First-principles data

| Crystal | Space group | System | Functional | Result |
|---|---|---|---|---|
| TaBO4 | I41/amd | temperature: 300 | Boltzmann equation in r²SCAN | mean phonon thermal conductivity at room temperature calculated with the r2SCAN functional 46.1 W/(m·K); lowest directional κ_L at room temperature (r2SCAN, phonon BTE) 43.19 W/(m·K); κ_L anisotropy (max/min) at room temperature from the r²SCAN phonon BTE 1.20; mean phonon Γ/ω at room temperature (r2SCAN BTE) 0.6 %; r2SCAN BTE coherent share of κ_lat at room temperature 1 % |
| KAuZn3 | I4mm | - | r²SCAN | V/N 21.4 Å^3/atom |
| alpha-Sr2CrO4 | I4/mmm | double counting: following, kelvin: 600 | PBEsol+DMFT at 600 K | relative DMFT spectral weight of the magnetic ions at the poorer gap edge (taken as 0 for no gap or a gap set by a wide band) 0.0 % |
| TiVMo2O6 | R3 | - | r²SCAN+U+rVV10 | ΔE_f -2.42 eV/atom |